{"compound": "orthorhombic AlZn2Pt2PdTi3", "space_group": "Amm2, No. 38", "method": "r²SCAN", "stiffness matrix element C11 [GPa]": 253, "stiffness matrix element C12 [GPa]": 96.4, "stiffness matrix element C13 [GPa]": 101, "stiffness matrix element C22 [GPa]": 298, "stiffness matrix element C23 [GPa]": 131, "stiffness matrix element C33 [GPa]": 299}
{"compound": "tetragonal intermetallic Ru2TiGa", "space_group": "P4/mmm, No. 123", "method": "r²SCAN", "stiffness matrix element C11 [GPa]": 353, "stiffness matrix element C12 [GPa]": 182, "stiffness matrix element C13 [GPa]": 156, "stiffness matrix element C33 [GPa]": 381, "stiffness matrix element C44 [GPa]": 102, "stiffness matrix element C66 [GPa]": 112}
{"compound": "triclinic Nb2NiTe2O10", "space_group": "P-1, No. 2", "method": "r2SCAN+U", "stiffness matrix element C44 [GPa]": 56.5, "stiffness matrix element C55 [GPa]": 46.0, "stiffness matrix element C66 [GPa]": 61.4, "stiffness matrix element C14 [GPa]": 10.6, "stiffness matrix element C15 [GPa]": -2.0, "stiffness matrix element C16 [GPa]": -12.6}
{"compound": "orthorhombic intermetallic Ba2MgGa", "space_group": "Cmcm, No. 63", "method": "r²SCAN", "stiffness matrix element C11 [GPa]": 52.0, "stiffness matrix element C12 [GPa]": 11.4, "stiffness matrix element C13 [GPa]": 9.5, "stiffness matrix element C22 [GPa]": 45.0, "stiffness matrix element C23 [GPa]": 15.0, "stiffness matrix element C33 [GPa]": 41.9}
{"compound": "tetragonal AlCuAsO", "space_group": "P4/nmm, No. 129", "method": "r²SCAN", "remark": "elastically unstable", "stiffness matrix element C11 [GPa]": 148, "stiffness matrix element C12 [GPa]": 151, "stiffness matrix element C13 [GPa]": 52.2, "stiffness matrix element C33 [GPa]": 175, "stiffness matrix element C44 [GPa]": -118, "stiffness matrix element C66 [GPa]": 85.6}
{"compound": "orthorhombic BaKAsO4", "space_group": "Pnma, No. 62", "method": "r²SCAN", "stiffness matrix element C11 [GPa]": 85.1, "stiffness matrix element C12 [GPa]": 33.2, "stiffness matrix element C13 [GPa]": 38.5, "stiffness matrix element C22 [GPa]": 85.6, "stiffness matrix element C23 [GPa]": 34.8, "stiffness matrix element C33 [GPa]": 95.3}
{"compound": "monoclinic NiMn3P4O16", "space_group": "Pm, No. 6", "method": "r2SCAN+U", "stiffness matrix element C46 [GPa]": -0.9}
{"compound": "triclinic Ag2PdS2O8", "space_group": "P-1, No. 2", "method": "r²SCAN", "stiffness matrix element C44 [GPa]": 12.1, "stiffness matrix element C55 [GPa]": 7.1, "stiffness matrix element C66 [GPa]": 5.3, "stiffness matrix element C14 [GPa]": -7.1, "stiffness matrix element C15 [GPa]": 8.5, "stiffness matrix element C16 [GPa]": 5.3}
{"compound": "tetragonal magnesium iridium gallium boride Mg2Ir5GaB2", "space_group": "P4/mbm, No. 127", "method": "r²SCAN", "stiffness matrix element C11 [GPa]": 382, "stiffness matrix element C12 [GPa]": 167, "stiffness matrix element C13 [GPa]": 139, "stiffness matrix element C33 [GPa]": 483, "stiffness matrix element C44 [GPa]": 111, "stiffness matrix element C66 [GPa]": 117}
{"compound": "tetragonal germanium ditelluride (GeTe2)", "space_group": "I-42d, No. 122", "method": "r2SCAN+rVV10", "stiffness matrix element C11 [GPa]": 32.6, "stiffness matrix element C12 [GPa]": 0.6, "stiffness matrix element C13 [GPa]": 22.0, "stiffness matrix element C33 [GPa]": 33.8, "stiffness matrix element C44 [GPa]": 22.7, "stiffness matrix element C66 [GPa]": 9.4}
{"compound": "Zr4Ru3Ir", "space_group": "Pmmm", "method": "r²SCAN", "stiffness matrix element C44 [GPa]": 85.3, "stiffness matrix element C55 [GPa]": 68.1, "stiffness matrix element C66 [GPa]": 68.6}
{"compound": "orthorhombic intermetallic Mg6InSn5", "space_group": "Immm, No. 71", "method": "r²SCAN", "stiffness matrix element C11 [GPa]": 65.5, "stiffness matrix element C12 [GPa]": 32.4, "stiffness matrix element C13 [GPa]": 51.6, "stiffness matrix element C22 [GPa]": 92.2, "stiffness matrix element C23 [GPa]": 33.3, "stiffness matrix element C33 [GPa]": 61.7}
{"compound": "monoclinic AlSi2Te6", "space_group": "C2/c, No. 15", "method": "r2SCAN+rVV10", "stiffness matrix element C44 [GPa]": 3.8, "stiffness matrix element C55 [GPa]": 17.6, "stiffness matrix element C66 [GPa]": 4.9, "stiffness matrix element C15 [GPa]": 2.8, "stiffness matrix element C25 [GPa]": -2.6, "stiffness matrix element C35 [GPa]": -6.6}
{"compound": "cubic indium disilicate (In2Si2O7)", "space_group": "Fd-3m, No. 227", "method": "r²SCAN", "stiffness matrix element C11 [GPa]": 468, "stiffness matrix element C12 [GPa]": 160, "stiffness matrix element C44 [GPa]": 86.1}
{"compound": "Ba2SrWO6", "space_group": "C2/m", "method": "r²SCAN", "stiffness matrix element C44 [GPa]": 27.2, "stiffness matrix element C55 [GPa]": 60.1, "stiffness matrix element C66 [GPa]": 23.2, "stiffness matrix element C15 [GPa]": 11.7, "stiffness matrix element C25 [GPa]": -15.9, "stiffness matrix element C35 [GPa]": -15.2}
{"compound": "VTe", "space_group": "P4/nmm", "method": "r2SCAN+rVV10", "stiffness matrix element C11 [GPa]": 53.3, "stiffness matrix element C12 [GPa]": 30.3, "stiffness matrix element C13 [GPa]": 11.2, "stiffness matrix element C33 [GPa]": 33.4, "stiffness matrix element C44 [GPa]": 15.2, "stiffness matrix element C66 [GPa]": 35.1}
{"compound": "orthorhombic intermetallic SmZn2", "space_group": "Imma, No. 74", "method": "r²SCAN", "stiffness matrix element C11 [GPa]": 142, "stiffness matrix element C12 [GPa]": 36.7, "stiffness matrix element C13 [GPa]": 50.5, "stiffness matrix element C22 [GPa]": 103, "stiffness matrix element C23 [GPa]": 43.4, "stiffness matrix element C33 [GPa]": 78.6}
{"compound": "orthorhombic intermetallic BaIr2Zn3", "space_group": "Cmcm, No. 63", "method": "r²SCAN", "stiffness matrix element C44 [GPa]": 56.8, "stiffness matrix element C55 [GPa]": 28.0, "stiffness matrix element C66 [GPa]": 5.6}
{"compound": "monoclinic barium niobium oxide Ba2Nb2O7", "space_group": "C2/m, No. 12", "method": "r²SCAN", "stiffness matrix element C46 [GPa]": 15.6}
{"compound": "BaGe6", "space_group": "Cmcm", "method": "r²SCAN", "stiffness matrix element C44 [GPa]": 35.4, "stiffness matrix element C55 [GPa]": 37.6, "stiffness matrix element C66 [GPa]": 32.1}
{"compound": "rhombohedral Zn3B7O13F", "space_group": "R3c, No. 161", "method": "r²SCAN", "stiffness matrix element C11 [GPa]": 306, "stiffness matrix element C12 [GPa]": 110, "stiffness matrix element C13 [GPa]": 79.5, "stiffness matrix element C33 [GPa]": 238, "stiffness matrix element C44 [GPa]": 93.2, "stiffness matrix element C14 [GPa]": -11.1}
{"compound": "orthorhombic gold indium sulfide AuInS2", "space_group": "Pccm, No. 49", "method": "r2SCAN+rVV10", "stiffness matrix element C44 [GPa]": 11.4, "stiffness matrix element C55 [GPa]": 9.9, "stiffness matrix element C66 [GPa]": 22.7}
{"compound": "orthorhombic intermetallic TaNi5", "space_group": "Cmmm, No. 65", "method": "r²SCAN", "stiffness matrix element C11 [GPa]": 321, "stiffness matrix element C12 [GPa]": 196, "stiffness matrix element C13 [GPa]": 190, "stiffness matrix element C22 [GPa]": 314, "stiffness matrix element C23 [GPa]": 186, "stiffness matrix element C33 [GPa]": 326}
{"compound": "monoclinic La6GeTe5", "space_group": "C2/m, No. 12", "method": "r2SCAN+rVV10", "stiffness matrix element C46 [GPa]": 23.3}
{"compound": "triclinic Lu4Te4O26S4", "space_group": "P-1, No. 2", "method": "r²SCAN", "stiffness matrix element C44 [GPa]": 17.8, "stiffness matrix element C55 [GPa]": 24.7, "stiffness matrix element C66 [GPa]": 39.1, "stiffness matrix element C14 [GPa]": -4.2, "stiffness matrix element C15 [GPa]": -1.5, "stiffness matrix element C16 [GPa]": 14.1}
{"compound": "monoclinic intermetallic LaNiGa", "space_group": "C2/m, No. 12", "method": "r²SCAN", "stiffness matrix element C11 [GPa]": 91.8, "stiffness matrix element C12 [GPa]": 55.5, "stiffness matrix element C13 [GPa]": 30.3, "stiffness matrix element C22 [GPa]": 150, "stiffness matrix element C23 [GPa]": 46.6, "stiffness matrix element C33 [GPa]": 109}
{"compound": "rhombohedral intermetallic YNiPd2Ga4", "space_group": "R-3m, No. 166", "method": "r²SCAN", "stiffness matrix element C11 [GPa]": 203, "stiffness matrix element C12 [GPa]": 114, "stiffness matrix element C13 [GPa]": 71.5, "stiffness matrix element C33 [GPa]": 149, "stiffness matrix element C44 [GPa]": 37.6, "stiffness matrix element C14 [GPa]": -26.8}
{"compound": "Ir3GeB", "space_group": "P21/m", "method": "r²SCAN", "stiffness matrix element C44 [GPa]": 135, "stiffness matrix element C55 [GPa]": 94.7, "stiffness matrix element C66 [GPa]": 90.1, "stiffness matrix element C15 [GPa]": -4.1, "stiffness matrix element C25 [GPa]": -14.3, "stiffness matrix element C35 [GPa]": 42.6}
{"compound": "monoclinic PtN2Se2", "space_group": "C2/m, No. 12", "method": "r2SCAN+rVV10", "stiffness matrix element C44 [GPa]": 4.5, "stiffness matrix element C55 [GPa]": 4.2, "stiffness matrix element C66 [GPa]": 32.3, "stiffness matrix element C15 [GPa]": -1.3, "stiffness matrix element C25 [GPa]": 1.1, "stiffness matrix element C35 [GPa]": -0.9}
{"compound": "monoclinic C14H10ClN3S2", "space_group": "P2_1, No. 4", "method": "r2SCAN+rVV10", "stiffness matrix element C11 [GPa]": 17.0, "stiffness matrix element C12 [GPa]": 12.6, "stiffness matrix element C13 [GPa]": 9.4, "stiffness matrix element C22 [GPa]": 14.6, "stiffness matrix element C23 [GPa]": 9.1, "stiffness matrix element C33 [GPa]": 44.0}
{"compound": "orthorhombic yttrium zinc germanide Y6Zn5Ge", "space_group": "Cmmm, No. 65", "method": "r²SCAN", "stiffness matrix element C11 [GPa]": 124, "stiffness matrix element C12 [GPa]": 33.1, "stiffness matrix element C13 [GPa]": 52.7, "stiffness matrix element C22 [GPa]": 120, "stiffness matrix element C23 [GPa]": 45.5, "stiffness matrix element C33 [GPa]": 107}
{"compound": "cubic intermetallic ScMgRhIr", "space_group": "F-43m, No. 216", "method": "r²SCAN", "stiffness matrix element C11 [GPa]": 242, "stiffness matrix element C12 [GPa]": 111, "stiffness matrix element C44 [GPa]": 79.2}